First-principles data

Task: estimate the r2SCAN result for orthorhombic Sc₃As₂S [Immm].
Answer: phonon-limited resistivity at 300 K along the most conductive direction (r2SCAN) 16.36 μΩ cm, resistivity anisotropy ρ_max/ρ_min (r2SCAN) 1.04, phonon-limited resistivity at 77 K from the Ziman formula (r2SCAN) 1.63 μΩ cm, phonon-limited temperature coefficient of resistivity α (r2SCAN, 300 K) 0.389 % per K, τ_Drude (300 K, r2SCAN) 16.2 fs and r2SCAN plasma frequency 4.25 eV

Q: What does r2SCAN give for NiAs-type scandium monotelluride?
A: The phonon-limited resistivity at 300 K along the most conductive direction (r2SCAN) is 28.04 μΩ cm, the resistivity anisotropy ρ_max/ρ_min (r2SCAN) is 2.17, the phonon-limited resistivity at 77 K from the Ziman formula (r2SCAN) is 7.24 μΩ cm, the phonon-limited temperature coefficient of resistivity α (r2SCAN, 300 K) is 0.36 % per K, the τ_Drude (300 K, r2SCAN) is 11.4 fs and the r2SCAN plasma frequency is 3.13 eV.

Task: estimate the r2SCAN result for tetragonal CuSiP₂ [I4̄2d].
Answer: phonon-limited resistivity at 300 K along the most conductive direction (r2SCAN) 36.50 μΩ cm, resistivity anisotropy ρ_max/ρ_min (r2SCAN) 1.26, phonon-limited resistivity at 77 K from the Ziman formula (r2SCAN) 6.59 μΩ cm, phonon-limited (1/ρ)(dρ/dT) at T = 300 K 0.384 % per K, τ_Drude (300 K, r2SCAN) 7.3 fs and r2SCAN plasma frequency 3.97 eV

Task: estimate the r2SCAN result for tetragonal CaNi₂P₂ [I4/mmm].
Answer: phonon-limited resistivity at 300 K along the most conductive direction (r2SCAN) 9.61 μΩ cm, resistivity anisotropy ρ_max/ρ_min (r2SCAN) 1.91, electron-phonon resistivity at 77 K in the Ziman approximation 1.79 μΩ cm, phonon-limited temperature coefficient of resistivity α (r2SCAN, 300 K) 0.383 % per K, τ_Drude (300 K, r2SCAN) 15.7 fs and r2SCAN plasma frequency 4.70 eV

Q: What does r2SCAN give for hexagonal BaCo₂Al₉ [P6/mmm]?
A: The phonon-limited resistivity at 300 K along the most conductive direction (r2SCAN) is 8.91 μΩ cm, the resistivity anisotropy ρ_max/ρ_min (r2SCAN) is 2.36, the phonon-limited resistivity at 77 K from the Ziman formula (r2SCAN) is 1.72 μΩ cm, the phonon-limited temperature coefficient of resistivity α (r2SCAN, 300 K) is 0.39 % per K, the τ_Drude (300 K, r2SCAN) is 34.0 fs and the r2SCAN plasma frequency is 3.15 eV.

Q: What does r2SCAN give for cubic LiMgPtSn [F4̄3m]?
A: The phonon-limited resistivity at 300 K along the most conductive direction (r2SCAN) is 8.95 μΩ cm, the resistivity anisotropy ρ_max/ρ_min (r2SCAN) is 1, the phonon-limited resistivity at 77 K from the Ziman formula (r2SCAN) is 1.65 μΩ cm, the phonon-limited temperature coefficient of resistivity α (r2SCAN, 300 K) is 0.36 % per K, the Drude relaxation time at 300 K is 12.4 fs and the r2SCAN plasma frequency is 6.64 eV.

Task: estimate the r2SCAN result for L12 ScIn₃.
Answer: phonon-limited resistivity at 300 K along the most conductive direction (r2SCAN) 15.17 μΩ cm, resistivity anisotropy ρ_max/ρ_min (r2SCAN) 1, phonon-limited resistivity at 77 K from the Ziman formula (r2SCAN) 2.77 μΩ cm, phonon-limited temperature coefficient of resistivity α (r2SCAN, 300 K) 0.35 % per K, τ_Drude (300 K, r2SCAN) 8.2 fs and r2SCAN plasma frequency 6.27 eV

Task: estimate the r2SCAN result for cubic Li₂PdPb [F4̄3m].
Answer: phonon-limited resistivity at 300 K along the most conductive direction (r2SCAN) 11.64 μΩ cm, resistivity anisotropy ρ_max/ρ_min (r2SCAN) 1, phonon-limited resistivity at 77 K from the Ziman formula (r2SCAN) 2.31 μΩ cm, phonon-limited temperature coefficient of resistivity α (r2SCAN, 300 K) 0.35 % per K, Drude relaxation time at 300 K 8.5 fs and r2SCAN plasma frequency 7.03 eV

Task: estimate the r2SCAN result for tetragonal CaNiGeH [P4/nmm].
Answer: phonon-limited resistivity at 300 K along the most conductive direction (r2SCAN) 18.53 μΩ cm, resistivity anisotropy ρ_max/ρ_min (r2SCAN) 9.41, phonon-limited resistivity at 77 K from the Ziman formula (r2SCAN) 4.94 μΩ cm, phonon-limited (1/ρ)(dρ/dT) at T = 300 K 0.359 % per K, τ_Drude (300 K, r2SCAN) 9.8 fs and r2SCAN plasma frequency 4.34 eV

Q: What does r2SCAN give for tetragonal YbRu₂As₂ [I4/mmm]?
A: The phonon-limited resistivity at 300 K along the most conductive direction (r2SCAN) is 11.70 μΩ cm, the resistivity anisotropy ρ_max/ρ_min (r2SCAN) is 1.86, the phonon-limited resistivity at 77 K from the Ziman formula (r2SCAN) is 2.92 μΩ cm, the phonon-limited temperature coefficient of resistivity α (r2SCAN, 300 K) is 0.358 % per K, the τ_Drude (300 K, r2SCAN) is 25.4 fs and the r2SCAN plasma frequency is 3.38 eV.

Q: What does r2SCAN give for orthorhombic LiPdCu₄ [Cmmm]?
A: The phonon-limited resistivity at 300 K along the most conductive direction (r2SCAN) is 2.88 μΩ cm, the resistivity anisotropy ρ_max/ρ_min (r2SCAN) is 1.39, the electron-phonon resistivity at 77 K in the Ziman approximation is 0.51 μΩ cm, the phonon-limited temperature coefficient of resistivity α (r2SCAN, 300 K) is 0.37 % per K, the τ_Drude (300 K, r2SCAN) is 33.1 fs and the r2SCAN plasma frequency is 6.54 eV.

Q: What does r2SCAN give for L12 YPd3 [Pm-3m]?
A: The phonon-limited resistivity at 300 K along the most conductive direction (r2SCAN) is 6.79 μΩ cm, the resistivity anisotropy ρ_max/ρ_min (r2SCAN) is 1, the phonon-limited resistivity at 77 K from the Ziman formula (r2SCAN) is 1.19 μΩ cm, the phonon-limited temperature coefficient of resistivity α (r2SCAN, 300 K) is 0.35 % per K, the Drude relaxation time at 300 K is 32.3 fs and the r2SCAN plasma frequency is 4.72 eV.

Q: What does r2SCAN give for tetragonal RhPdBe₂ [P4/mmm]?
A: The phonon-limited resistivity at 300 K along the most conductive direction (r2SCAN) is 4.65 μΩ cm, the resistivity anisotropy ρ_max/ρ_min (r2SCAN) is 1.04, the phonon-limited resistivity at 77 K from the Ziman formula (r2SCAN) is 0.50 μΩ cm, the phonon-limited temperature coefficient of resistivity α (r2SCAN, 300 K) is 0.42 % per K, the τ_Drude (300 K, r2SCAN) is 23.9 fs and the r2SCAN plasma frequency is 6.56 eV.

Q: What does r2SCAN give for cubic Nb₆AlTe [Pm3̄]?
A: The phonon-limited resistivity at 300 K along the most conductive direction (r2SCAN) is 189.02 μΩ cm, the resistivity anisotropy ρ_max/ρ_min (r2SCAN) is 1, the phonon-limited resistivity at 77 K from the Ziman formula (r2SCAN) is 26.94 μΩ cm, the phonon-limited temperature coefficient of resistivity α (r2SCAN, 300 K) is 0.366 % per K, the τ_Drude (300 K, r2SCAN) is 3.0 fs and the r2SCAN plasma frequency is 2.94 eV.

Task: estimate the r2SCAN result for tetragonal YMg₂In [P4/mmm].
Answer: phonon-limited resistivity at 300 K along the most conductive direction (r2SCAN) 14.05 μΩ cm, resistivity anisotropy ρ_max/ρ_min (r2SCAN) 1.44, phonon-limited resistivity at 77 K from the Ziman formula (r2SCAN) 2.78 μΩ cm, phonon-limited temperature coefficient of resistivity α (r2SCAN, 300 K) 0.35 % per K, τ_Drude (300 K, r2SCAN) 13.1 fs and r2SCAN plasma frequency 4.89 eV

Q: What does r2SCAN give for hexagonal V₇CrB₈P₄ [P6̄m2]?
A: The phonon-limited resistivity at 300 K along the most conductive direction (r2SCAN) is 16.16 μΩ cm, the resistivity anisotropy ρ_max/ρ_min (r2SCAN) is 2.56, the phonon-limited resistivity at 77 K from the Ziman formula (r2SCAN) is 0.90 μΩ cm, the phonon-limited (1/ρ)(dρ/dT) at T = 300 K is 0.471 % per K, the τ_Drude (300 K, r2SCAN) is 17.0 fs and the r2SCAN plasma frequency is 3.77 eV.